Calculated properties

TiCrSbO6 (P4_2nm) by r²SCAN+U → largest atomic magnetic moment 2.43 μB, magnetisation μ0M 0.00 T, E(lowest non-FM order) − E(FM) -3 meV per magnetic atom
Ti2ZnSe4 (Fd-3m) by r2SCAN → largest atomic magnetic moment 0.85 μB, magnetisation μ0M 0.15 T, spin polarization ratio at the Fermi energy (absolute value) 98 %, E(lowest non-FM order) − E(FM) 12 meV per magnetic atom
ordered TiIn0.8Ga0.2 (P4/mmm) by r2SCAN → largest atomic magnetic moment 0.91 μB, magnetisation μ0M 0.00 T, spin polarization ratio at the Fermi energy (absolute value) 0.00 %, E(lowest non-FM order) − E(FM) -7 meV per magnetic atom
V2Al2S5 (R3m) by r²SCAN+rVV10 → largest atomic magnetic moment 2.22 μB, magnetisation μ0M 0.00 T, E(lowest non-FM order) − E(FM) -229 meV per magnetic atom
PtRh4Mn5 (R-3m) by r2SCAN → largest atomic magnetic moment 3.92 μB, magnetisation μ0M 0.00 T, spin polarization ratio at the Fermi energy (absolute value) 0.00 %, E(lowest non-FM order) − E(FM) -24 meV per magnetic atom
Cr2P (Pnnm) by r2SCAN (remark: the magnetic order is undecided) → largest atomic magnetic moment 2.86 μB, magnetisation μ0M 0.12 T, spin polarization ratio at the Fermi energy (absolute value) 25 %
RuFeCoNi3O8 (R3m) by r²SCAN+U → largest atomic magnetic moment 3.73 μB, magnetisation μ0M 0.00 T, E(lowest non-FM order) − E(FM) -148.6 meV per magnetic atom
IrRu2V (Cmcm) by r2SCAN → largest atomic magnetic moment 0.53 μB, magnetisation μ0M 0.08 T, spin polarization ratio at the Fermi energy (absolute value) 8 %, E(lowest non-FM order) − E(FM) 12 meV per magnetic atom
Co8FeZr3 (R3m) by r2SCAN → largest atomic magnetic moment 3.16 μB, magnetisation μ0M 0.92 T, spin polarization ratio at the Fermi energy (absolute value) 21 %, E(lowest non-FM order) − E(FM) 24 meV per magnetic atom
MoIn2O5 (P1) by r²SCAN+U (remark: the magnetic order is undecided) → largest atomic magnetic moment 1.24 μB, magnetisation μ0M 0.23 T, E(lowest non-FM order) − E(FM) 0.0 meV per magnetic atom
MnNiS2 (R3m) by r²SCAN+rVV10 → largest atomic magnetic moment 3.77 μB, magnetisation μ0M 0.02 T, spin polarization ratio at the Fermi energy (absolute value) 35 %, E(lowest non-FM order) − E(FM) -53 meV per magnetic atom
Mn2CuSrO5 (Pbcn) by r²SCAN+U → largest atomic magnetic moment 3.35 μB, magnetisation μ0M 0.80 T, E(lowest non-FM order) − E(FM) -49 meV per magnetic atom
MgCuP2O7 (P-1) by r²SCAN+U → largest atomic magnetic moment 0.75 μB, magnetisation μ0M 0.00 T, E(lowest non-FM order) − E(FM) -6 meV per magnetic atom
Cu2Cr3SbS8 (R-3m) by r2SCAN → largest atomic magnetic moment 2.73 μB, magnetisation μ0M 0.00 T, spin polarization ratio at the Fermi energy (absolute value) 0.00 %, E(lowest non-FM order) − E(FM) -17 meV per magnetic atom
RuMn4Ge (Cmmm) by r2SCAN → largest atomic magnetic moment 3.69 μB, magnetisation μ0M 0.00 T, spin polarization ratio at the Fermi energy (absolute value) 0.00 %, E(lowest non-FM order) − E(FM) -171 meV per magnetic atom
H12O4HfWF12 (C2/m) by r²SCAN+rVV10 (remark: the magnetic order is undecided) → largest atomic magnetic moment 0.89 μB, magnetisation μ0M 0.08 T, E(lowest non-FM order) − E(FM) 0.0 meV per magnetic atom
YCrNbO6 (Pmn21) by r²SCAN+U (remark: the magnetic order is undecided) → largest atomic magnetic moment 1.77 μB, magnetisation μ0M 0.23 T, E(lowest non-FM order) − E(FM) 0.0 meV per magnetic atom
FeCoB2 (Pmc21) by r2SCAN (remark: the magnetic order is undecided) → largest atomic magnetic moment 1.77 μB, magnetisation μ0M 0.00 T, spin polarization ratio at the Fermi energy (absolute value) 0.00 %, E(lowest non-FM order) − E(FM) -4 meV per magnetic atom
MnRuGa2 (Fm-3m) by r2SCAN → largest atomic magnetic moment 3.55 μB, magnetisation μ0M 0.73 T, spin polarization ratio at the Fermi energy (absolute value) 20 %, E(lowest non-FM order) − E(FM) 19.1 meV per magnetic atom
CuRu (Pmma) by r2SCAN (remark: the magnetic order is undecided) → largest atomic magnetic moment 0.30 μB, magnetisation μ0M 0.00 T, spin polarization ratio at the Fermi energy (absolute value) 0.00 %, E(lowest non-FM order) − E(FM) -2 meV per magnetic atom
PdNi3Cr3 (I4/mmm) by r2SCAN (remark: the magnetic order is undecided) → largest atomic magnetic moment 2.92 μB, magnetisation μ0M 0.11 T, spin polarization ratio at the Fermi energy (absolute value) 20 %, E(lowest non-FM order) − E(FM) -255 meV per magnetic atom
K2NpO4 (I4/mmm) by r²SCAN+rVV10 → largest atomic magnetic moment 0.93 μB, magnetisation μ0M 0.00 T, E(lowest non-FM order) − E(FM) -14 meV per magnetic atom
Co3MnN4 (P-43m) by r2SCAN (remark: the magnetic order is undecided) → largest atomic magnetic moment 1.12 μB, magnetisation μ0M 0.28 T, spin polarization ratio at the Fermi energy (absolute value) 0.00 %
Ni9ThY2 (R-3m) by r2SCAN (remark: the magnetic order is undecided) → largest atomic magnetic moment 0.16 μB, magnetisation μ0M 0.06 T, spin polarization ratio at the Fermi energy (absolute value) 42 %, E(lowest non-FM order) − E(FM) 1 meV per magnetic atom
ScZrVFe3 (P63mc) by r2SCAN → largest atomic magnetic moment 2.40 μB, magnetisation μ0M 0.41 T, spin polarization ratio at the Fermi energy (absolute value) 10 %
MoCoNiS4 (P3m1) by r²SCAN+rVV10 → largest atomic magnetic moment 1.59 μB, magnetisation μ0M 0.00 T, spin polarization ratio at the Fermi energy (absolute value) 0.00 %
Ni2ZnO4 (I4_1/amd) by r2SCAN (remark: the magnetic order is undecided) → largest atomic magnetic moment 0.86 μB, magnetisation μ0M 0.34 T, spin polarization ratio at the Fermi energy (absolute value) 100 %, E(lowest non-FM order) − E(FM) 5 meV per magnetic atom
MoK3F6 (Fm-3m) by r²SCAN+U (remark: the magnetic order is undecided) → largest atomic magnetic moment 1.72 μB, magnetisation μ0M 0.19 T, E(lowest non-FM order) − E(FM) 0.0 meV per magnetic atom
Mn2CoGeTe2 (P6_3/mmc) by r2SCAN (remark: the magnetic order is undecided) → largest atomic magnetic moment 3.77 μB, magnetisation μ0M 0.76 T, spin polarization ratio at the Fermi energy (absolute value) 15 %, E(lowest non-FM order) − E(FM) 0.4 meV per magnetic atom
VTiZr2N4 (R-3m) by r2SCAN → largest atomic magnetic moment 1.63 μB, magnetisation μ0M 0.00 T, spin polarization ratio at the Fermi energy (absolute value) 0.00 %, E(lowest non-FM order) − E(FM) -222.8 meV per magnetic atom
SrCaCu(PO4)2 (Cm) by r²SCAN+U → largest atomic magnetic moment 0.72 μB, magnetisation μ0M 0.00 T, E(lowest non-FM order) − E(FM) -11 meV per magnetic atom
Nd8SiO32As7 (I222) by r2SCAN (remark: 4f moments left out; the magnetic order is undecided) → largest atomic magnetic moment 0.18 μB, magnetisation μ0M 0.02 T, E(lowest non-FM order) − E(FM) 0.0 meV per magnetic atom